{"formula": "PbBr2 (100) [Pnma] deposited on Ca2Si (100) [Pnma]", "xc": "r2SCAN+rVV10 with HSE06 band edges", "VBM of the film relative to the substrate [eV]": -2.96}
{"formula": "Hf2N2S (01-11) [P-3m1] deposited on TiO2 (101) [P42/mnm], coincidence cell 2", "xc": "r2SCAN+rVV10 with HSE06 band edges", "VBM of the film relative to the substrate [eV]": 1.99, "CBM of the film relative to the substrate [eV]": 0.362}
{"formula": "BN (0001) [P63/mmc] deposited on LaBr3 (10-10) [P63/m]", "xc": "r2SCAN+rVV10 with HSE06 band edges", "VBM of the film relative to the substrate [eV]": 0.80, "CBM of the film relative to the substrate [eV]": 1.91}
{"formula": "Ibam Na3AgO2(110) on P4/nmm LaOCl(001)", "xc": "r2SCAN+rVV10 with HSE06 band edges", "VBM of the film relative to the substrate [eV]": 3.23, "CBM of the film relative to the substrate [eV]": -0.08}
{"formula": "Pn-3m SiC2N4(110) on P-43m Cu3TaSe4(110)", "xc": "r2SCAN+rVV10 with HSE06 band edges", "VBM of the film relative to the substrate [eV]": -2.08, "CBM of the film relative to the substrate [eV]": 1.09}
{"formula": "Cu3NbS4 (110) [P-43m] deposited on Na2O (110) [Fm-3m]", "xc": "r2SCAN+rVV10 with HSE06 band edges", "VBM of the film relative to the substrate [eV]": 0.32, "CBM of the film relative to the substrate [eV]": -0.70}
{"formula": "InGaAs2 (100) [P-4m2] [zincblende (110)] deposited on Ge (110) [Fd-3m]", "xc": "hybrid DFT (HSE06)", "remark": "not checked against measurements", "VBM of the film relative to the substrate [eV]": -0.44, "CBM of the film relative to the substrate [eV]": -0.56}
{"formula": "Pm-3m BaZrO3(110) on Fd-3m Ge(110), fit 2", "xc": "r2SCAN+rVV10 with HSE06 band edges", "VBM of the film relative to the substrate [eV]": -3.80, "CBM of the film relative to the substrate [eV]": 0.211}